{"formula": "SnNi4Mg", "sg": "F-43m", "xc": "DFT (r2SCAN)", "volume of the unit cell (24 atoms) [Å³]": 314.4}